DFT results

At the r2SCAN level, Au$_2$Ba$_3$Ge$_4$Pd$_2$ in Immm, #71 shows a reflectivity at 450 nm of 35 %, a reflectivity at 550 nm of 46 %, a reflectivity at 633 nm of 53 % and a reflectivity at 650 nm of 54 %.
At the r2SCAN level, Ru$_2$ScV in P4/mmm, #123 shows a reflectivity at 450 nm of 63 %, a reflectivity at 550 nm of 62 %, a reflectivity at 633 nm of 60 % and a reflectivity at 650 nm of 59 %.